{"compound": "IrCo3Ni2", "space_group": "#38", "method": "SevenNet-0 (machine-learned potential)", "unit cell volume (Z = 2) [Å³]": 138.4}
{"compound": "GaSb", "space_group": "I-4m2", "method": "DFT (PBE)", "unit cell volume [Å³]": 99.49, "number of formula units Z": 2}
{"compound": "ZrOSe", "space_group": "P4/nmm", "method": "vdW-DF-cx", "cell volume [Å³]": 99.06, "number of formula units Z": 2, "volume per atom [Å³]": 16.51}
{"compound": "NiAl2", "space_group": "#63", "method": "BEEF-vdW", "cell volume (Z = 4) [Å³]": 162.3}
{"compound": "AlOF", "space_group": "#31", "method": "DFT (r2SCAN)", "volume of the conventional unit cell (Z = 2) [Å³]": 56.04}
{"compound": "CsRh2P2", "space_group": "#139", "method": "DFT (r2SCAN)", "unit cell volume [Å³]": 223.2, "number of atoms in the cell": 10, "volume per atom [Å³]": 22.32}
{"compound": "LiCu6O8", "space_group": "#7", "method": "DFT (r2SCAN)", "unit cell volume [Å³]": 317.4, "number of formula units Z": 2, "volume per atom [Å³]": 10.58}
{"compound": "BaGe4", "space_group": "#139", "method": "DFT (PBE)", "conventional cell volume [Å³]": 257.3, "number of atoms in the cell": 10}
{"compound": "tolbachite (CuCl2)", "space_group": "C2/m", "method": "DFT (r2SCAN)", "volume of the conventional unit cell [Å³]": 137.2, "number of formula units Z": 2}
{"compound": "InGa2AlAs4", "space_group": "Cm", "method": "DFT (PBEsol)", "unit cell volume [Å³]": 385.1, "number of formula units Z": 2}
{"compound": "MoO3", "space_group": "#63", "method": "r2SCAN+rVV10", "volume of the unit cell (16 atoms) [Å³]": 222.1}
{"compound": "ordered In0.5Ga0.5Se", "space_group": "#23", "method": "PET-OMAD-S (machine-learned potential)", "volume of the unit cell [Å³]": 390.4, "number of atoms in the cell": 16, "volume per atom [Å³]": 24.40}
{"compound": "PrPtGa3", "space_group": "I-4m2", "method": "SevenNet-l3i5 (machine-learned potential)", "unit cell volume [Å³]": 196.0, "number of formula units Z": 2, "volume per atom [Å³]": 19.60}
{"compound": "CsCuS", "space_group": "#63", "method": "rev-vdW-DF2", "volume of the conventional unit cell [Å³]": 373.3, "number of atoms in the cell": 12, "volume per atom [Å³]": 31.11}
{"compound": "CdBeSe2", "space_group": "#122", "method": "PET-OMAD-S (machine-learned potential)", "unit cell volume (16 atoms) [Å³]": 347.1}
{"compound": "K2TiO3", "space_group": "#9", "method": "DFT (r2SCAN)", "unit cell volume (Z = 4) [Å³]": 429.1, "volume per atom [Å³]": 17.88}
{"compound": "SnTi2Se6", "space_group": "P-31m", "method": "rev-vdW-DF2", "unit cell volume [Å³]": 209.3, "number of formula units Z": 1}
{"compound": "Fe2NiSi", "space_group": "#216", "method": "DFT (r2SCAN)", "cell volume V [Å³]": 177.9, "number of atoms in the cell": 16}
{"compound": "Y4Sc3GaC4O4", "space_group": "Pm", "method": "DFT (PBEsol)", "cell volume V [Å³]": 235.4, "number of formula units Z": 1, "volume per atom [Å³]": 14.71}
{"compound": "NaV8O14", "space_group": "#26", "method": "DFT (r2SCAN)", "volume of the unit cell [Å³]": 471.0, "number of formula units Z": 2}
{"compound": "Zr8N9", "space_group": "P-31m", "method": "DFT (r2SCAN)", "volume of the unit cell (Z = 1) [Å³]": 213.9}
{"compound": "V3F10", "space_group": "C2/m", "method": "r2SCAN+U", "conventional cell volume (26 atoms) [Å³]": 357.8}
{"compound": "TiC", "space_group": "#187", "method": "PET-MAD-S 1.6 (machine-learned potential)", "conventional cell volume (2 atoms) [Å³]": 21.32}
{"compound": "CdBe3S4", "space_group": "#160", "method": "hybrid DFT (HSE06)", "unit-cell volume (hexagonal axes, 24 atoms) [Å³]": 401.3}